Simulation summary

When LiNbO2 [P63/mmc] is calculated with r2SCAN meta-GGA, the unit-cell volume (8 atoms) is 76.18 Å³ and the volume per atom is 9.522 Å³.